{"compound": "ordered In0.5Ga0.5As0.5Sb0.5", "space_group": "P3m1", "method": "PBEsol", "remark": "without LO-TO splitting", "maximum zone-center phonon frequency (no LO-TO splitting) [cm⁻¹]": 217}
{"compound": "ordered Ba0.5Ca0.5AuBi", "space_group": "P-3m1", "system": "cell parameters taken from BaCaAu2Sb2", "method": "r2SCAN", "remark": "without LO-TO splitting", "maximum zone-center phonon frequency (no LO-TO splitting) [cm⁻¹]": 189}
{"compound": "LiHfIrSn", "space_group": "F-43m", "method": "HSE06", "remark": "without LO-TO splitting", "maximum zone-center phonon frequency (no LO-TO splitting) [cm⁻¹]": 390}
{"compound": "Zr3N4", "space_group": "C2/m", "method": "PET-OMAD-S (machine-learned potential)", "remark": "without LO-TO splitting", "maximum zone-center phonon frequency (no LO-TO splitting) [cm⁻¹]": 732}
{"compound": "AcPaS4", "space_group": "P4/mmm", "method": "r2SCAN+rVV10", "remark": "without LO-TO splitting", "maximum zone-center phonon frequency (no LO-TO splitting) [cm⁻¹]": 321}
{"compound": "ScAl6BAs8", "space_group": "P3m1", "method": "SevenNet-l3i5 (machine-learned potential)", "remark": "without LO-TO splitting", "maximum zone-center phonon frequency (no LO-TO splitting) [cm⁻¹]": 599}
{"compound": "YNiZnSi2", "space_group": "I-4m2", "method": "MACE-MPA-0 (machine-learned potential)", "remark": "without LO-TO splitting", "maximum zone-center phonon frequency (no LO-TO splitting) [cm⁻¹]": 435}
{"compound": "orthorhombic BeSiN2", "space_group": "Pna21", "method": "r2SCAN", "remark": "without LO-TO splitting", "maximum zone-center phonon frequency (no LO-TO splitting) [cm⁻¹]": 953}
{"compound": "Ba3SeS2", "space_group": "Immm", "method": "r2SCAN+rVV10", "remark": "without LO-TO splitting", "maximum zone-center phonon frequency (no LO-TO splitting) [cm⁻¹]": 199}
{"compound": "Na3LuBrCl5", "space_group": "P1", "method": "HISS", "remark": "without LO-TO splitting", "maximum zone-center phonon frequency (no LO-TO splitting) [cm⁻¹]": 269}
{"compound": "Ba2ZnSeO6", "space_group": "Fm-3m", "method": "PBEsol", "remark": "without LO-TO splitting", "maximum zone-center phonon frequency (no LO-TO splitting) [cm⁻¹]": 621}
{"compound": "NbMoSi4", "space_group": "C2/m", "system": "at 3 GPa", "method": "SevenNet-l3i5 (machine-learned potential)", "remark": "without LO-TO splitting", "maximum zone-center phonon frequency (no LO-TO splitting) [cm⁻¹]": 464}
{"compound": "CaYSe2", "space_group": "P4/mmm", "method": "PBEsol", "remark": "without LO-TO splitting", "maximum zone-center phonon frequency (no LO-TO splitting) [cm⁻¹]": 233}
{"compound": "CsCa2TaO5", "space_group": "Immm", "method": "HSE06", "remark": "without LO-TO splitting", "maximum zone-center phonon frequency (no LO-TO splitting) [cm⁻¹]": 736}
{"compound": "NbMoN", "space_group": "P4/nmm", "system": "+1% biaxial strain in the (001) plane", "method": "HSE06", "remark": "without LO-TO splitting", "maximum zone-center phonon frequency (no LO-TO splitting) [cm⁻¹]": 614}
{"compound": "SrNi(SeO4)2", "space_group": "R-3", "method": "r2SCAN+U", "remark": "without LO-TO splitting", "maximum zone-center phonon frequency (no LO-TO splitting) [cm⁻¹]": 894}